Within r²SCAN, Ca2Mn2CuNiAs4 (space group I212121) is found to have a conventional cell volume (40 atoms) of 735.1 Å³ and a volume per atom of 18.38 Å³. Within r²SCAN, Mg5CdO6 (space group P4/mmm) is found to have a conventional cell volume of 121.5 Å³, a number of formula units Z of 1 and a volume per atom of 10.12 Å³. CuAu-ordered AlGaAs2 (space group P-4m2) was studied in GGA-PBEsol, where its conventional cell volume (4 atoms) equals 91.26 Å³. TaVN2 (space group P-6m2) was studied in GGA-PBEsol, where its conventional cell volume equals 38.38 Å³ and its number of atoms in the cell equals 4. Within r2SCAN+D3(BJ), Nb10SeO3 (space group Amm2) is found to have a conventional cell volume of 449.4 Å³, a number of atoms in the cell of 28 and a volume per atom of 16.05 Å³. rock-salt ScN (space group Fm-3m) was studied in r2SCAN+SOC, where its conventional cell volume (8 atoms) equals 91.58 Å³ and its volume per atom equals 11.45 Å³. Within revPBE+D3, Cs2Ba3(P2O7)2 (space group P212121) is found to have a conventional cell volume of 1666 Å³ and a number of formula units Z of 4. La3AlC3 (space group P21/c) was studied in r²SCAN, where its conventional cell volume (Z = 4) equals 521.9 Å³. Cs4RbK3H8 (space group R-3m) was studied in r2SCAN+rVV10, where its conventional cell volume (hexagonal axes) equals 1293 Å³ and its number of atoms in the cell equals 48. Within PBE+D3(BJ), CaIn2Si2 (space group P4mm) is found to have a conventional cell volume (5 atoms) of 136.8 Å³. Within GGA-PBEsol, Mg5TiAl2 (space group C222) is found to have a conventional cell volume (Z = 2) of 312.1 Å³ and a volume per atom of 19.51 Å³. Within rVV10, C15 NbCr2 is found to have a conventional cell volume of 340.3 Å³ and a number of formula units Z of 8. SrLaZn2Sb2 (space group P-3m1) was studied in revTPSS, where its conventional cell volume (Z = 1) equals 158.0 Å³. LiLa2CuO6 (space group R-3) was studied in r²SCAN, where its conventional cell volume (hexagonal axes) equals 335.1 Å³ and its number of atoms in the cell equals 30. CaYAuSe3 (space group Cmcm) was studied in r²SCAN, where its conventional cell volume (Z = 4) equals 583.4 Å³ and its volume per atom equals 24.31 Å³. WSi (space group P4/nmm) was studied in r²SCAN, where its conventional cell volume (Z = 2) equals 56.07 Å³.